We ran TPSS on NiTeBr in C2/m (remark: doubtful: it includes the strain energy of another functional's geometry) and found that its formation enthalpy is -0.23 eV/atom.

We ran r2SCAN+rVV10 on C27H33N3O5 in P1 and found that its formation enthalpy is -0.22 eV/atom.